First-principles data

[r2SCAN meta-GGA] AgBiOSe (P4/nmm): gap slope with pressure = 13.6 meV/GPa, calculated gap slope with log volume = -1.08 eV, calculated least direct gap slope with log volume = -4.05 eV, hydrostatic bulk modulus = 79.2 GPa
[r2SCAN meta-GGA] cubic Laves phase Os2Np: formation energy = -0.2 eV per atom
[r2SCAN+rVV10] Ti(SeO3)2 (R3): mean electron effective mass = 5.00 electron masses
[r2SCAN meta-GGA] tetragonal InPtNi2 (P4/mmm): magnetisation = 0.20 T, spin polarisation at Fermi level = -55 %
[r2SCAN meta-GGA] monoclinic InZn2Mg8 (C2/m): quadrupole coupling size (In) = 100 MHz, highest NQR line (In) = 16.5 MHz
[AM05] orthorhombic MnScGe (Pnma): density of states within about 0.4 eV of the Fermi level = 0.823 states/eV per atom, largest spin moment on one atom = 2.355 μB
[r2SCAN meta-GGA] rhombohedral Sn4NiPd (R-3m) (remark: without LO-TO splitting): highest zone-center phonon frequency = 167 cm⁻¹
[AM05] BaCaMo4O8 (Amm2): calculated band gap = 0.0 eV